First-principles data

1. Li2ZnGeS4 (space group Fmm2): GW (G₀W₀@HSE06) theoretical VBM–CBM gap 4.29 eV [measured: Li2ZnGeS4 (α, orthorhombic): band gap 4.07 eV]
2. Tl3Cr2USe6 (space group C2/m): HSE06 theoretical VBM–CBM gap 0.00 eV
3. Mg$_{2}$ZrO$_{4}$ (space group C2/m, monoclinic): HSE06 theoretical VBM–CBM gap 5.56 eV
4. thorutite (thorium titanate): HSE06 theoretical VBM–CBM gap 4.68 eV
5. NaC$_{6}$O$_{3}$N$_{3}$H$_{15}$Br (space group P31c, trigonal): HSE06+D3 theoretical VBM–CBM gap 5.79 eV
6. SnPbSi$_{2}$O$_{8}$ (space group Cmmm, orthorhombic): LMBJ theoretical VBM–CBM gap 2.58 eV
7. TiTa$_{2}$Ge$_{2}$(100) (space group P4/mbm, tetragonal), 13.4 Å film: HSEsol theoretical VBM–CBM gap 0.00 eV
8. Cu$_{3}$Ga (space group Fm$\bar{3}$m, cubic), on the lattice of Co3Ga: LAK theoretical VBM–CBM gap 0.00 eV
9. La$_{2}$Co$_{2}$Ga (space group R$\bar{3}$m, rhombohedral): LDA theoretical VBM–CBM gap 0.00 eV
10. WTiIr2O8 (space group Cmm2), -1% biaxial strain in the (100) plane: PBEsol theoretical VBM–CBM gap 0.44 eV
11. BaPaPO$_{2}$ (space group P4mm, tetragonal): HSE06 theoretical VBM–CBM gap 1.99 eV
12. TaWV$_{2}$S$_{8}$ (space group Pmm2, orthorhombic), +0.8% biaxial strain in the (010) plane: HSE06+D3(BJ) theoretical VBM–CBM gap 0.00 eV
13. TaNbW$_{2}$Se$_{6}$Te$_{2}$ (space group P3m1, trigonal): HSE06 theoretical VBM–CBM gap 0.00 eV
14. Y$_{2}$Ga$_{4}$ScAlN$_{8}$ (space group Amm2, orthorhombic): LAK theoretical VBM–CBM gap 2.23 eV
15. ordered CdS$_{0.25}$Te$_{0.75}$ (space group Amm2, orthorhombic): HSE06 theoretical VBM–CBM gap 1.08 eV
16. Tl$_{2}$MnTi$_{2}$S$_{6}$ (space group C2/m, monoclinic): r2SCAN theoretical VBM–CBM gap 0.42 eV